Computed values

At the PBEsol+DMFT level, La4Ni8CuAgSb6 (No. 121) shows a maximum long-time d-shell magnetic moment in the paramagnetic phase of 0.067 Bohr magnetons, a maximum instantaneous local moment of a d shell of 0.956 Bohr magnetons and a quasiparticle mass renormalization of 1.235.

At the PBEsol+DMFT level, a Sn-on-Ga substitution in intermetallic Mn2RhGa (No. 216) (1 of 8 replaced) (remark: not the ground state) shows a maximum long-time d-shell magnetic moment in the paramagnetic phase of 3.503 Bohr magnetons and a maximum instantaneous local moment of a d shell of 3.679 Bohr magnetons.

At the PBEsol+DMFT level, Fe4Ge (I4/m) shows a maximum long-time d-shell magnetic moment in the paramagnetic phase of 1.501 Bohr magnetons and a maximum instantaneous local moment of a d shell of 2.183 Bohr magnetons.

At the PBEsol+DMFT level, Mn2CoMg (F-43m) shows a maximum long-time d-shell magnetic moment in the paramagnetic phase of 2.897 Bohr magnetons and a maximum instantaneous local moment of a d shell of 3.225 Bohr magnetons.

According to PBEsol+DMFT, Pb2FeBiO6 (lead iron bismuth oxide) (No. 225) has a maximum long-time d-shell magnetic moment in the paramagnetic phase of 4.515 Bohr magnetons and a maximum instantaneous local moment of a d shell of 4.568 Bohr magnetons.

According to PBEsol+DMFT, anti-CdI2-type Ti2O (applied [11-20]–[1-100] shear of +3%) has a maximum long-time d-shell magnetic moment in the paramagnetic phase of 0.068 Bohr magnetons, a maximum instantaneous local moment of a d shell of 1.576 Bohr magnetons and a quasiparticle mass renormalization of 1.222.

According to PBEsol+DMFT, intermetallic BaCaNi (No. 11) ([100] axis strained uniaxially by -1%) has a maximum long-time d-shell magnetic moment in the paramagnetic phase of 0.080 Bohr magnetons, a maximum instantaneous local moment of a d shell of 0.882 Bohr magnetons and a quasiparticle mass renormalization of 1.139.

At the PBEsol+DMFT level, baddeleyite TiO2 shows a maximum long-time d-shell magnetic moment in the paramagnetic phase of 0.000 Bohr magnetons and a maximum instantaneous local moment of a d shell of 1.162 Bohr magnetons.

According to PBEsol+DMFT, Cr2Ir (Fd-3m) has a maximum long-time d-shell magnetic moment in the paramagnetic phase of 0.117 Bohr magnetons, a maximum instantaneous local moment of a d shell of 1.901 Bohr magnetons and a quasiparticle mass renormalization of 1.177.

At the PBEsol+DMFT level, intermetallic WMn2 (No. 227) shows a maximum long-time d-shell magnetic moment in the paramagnetic phase of 0.410 Bohr magnetons, a maximum instantaneous local moment of a d shell of 2.026 Bohr magnetons and a quasiparticle mass renormalization of 1.399.

At the PBEsol+DMFT level, intermetallic Cr3Sn (No. 223) shows a maximum long-time d-shell magnetic moment in the paramagnetic phase of 0.358 Bohr magnetons, a maximum instantaneous local moment of a d shell of 2.093 Bohr magnetons and a quasiparticle mass renormalization of 1.447.

At the PBEsol+DMFT level, CdNiSn2N4 (I-4) (1 + 1 superlattice) shows a maximum long-time d-shell magnetic moment in the paramagnetic phase of 1.879 Bohr magnetons and a maximum instantaneous local moment of a d shell of 1.929 Bohr magnetons.

According to PBEsol+DMFT, intermetallic CoAl4 (No. 139) (applied [110]–[001] shear of +2.25%) has a maximum long-time d-shell magnetic moment in the paramagnetic phase of 0.129 Bohr magnetons, a maximum instantaneous local moment of a d shell of 1.297 Bohr magnetons and a quasiparticle mass renormalization of 1.175.

At the PBEsol+DMFT level, Ti2Se (titanium selenide) (No. 194) (in the Hf2Se lattice) shows a maximum long-time d-shell magnetic moment in the paramagnetic phase of 0.202 Bohr magnetons, a maximum instantaneous local moment of a d shell of 1.663 Bohr magnetons and a quasiparticle mass renormalization of 1.303.

According to PBEsol+DMFT, a (0001) film of MnAu3 (about 9 Å thick, with Cu for the outermost Au) has a maximum long-time d-shell magnetic moment in the paramagnetic phase of 3.946 Bohr magnetons and a maximum instantaneous local moment of a d shell of 4.003 Bohr magnetons.

According to PBEsol+DMFT, intermetallic WRu4NiAl2 (No. 166) (under biaxial strain of -1.2% in the (10-10) plane) has a maximum long-time d-shell magnetic moment in the paramagnetic phase of 0.227 Bohr magnetons, a maximum instantaneous local moment of a d shell of 1.465 Bohr magnetons and a quasiparticle mass renormalization of 1.336.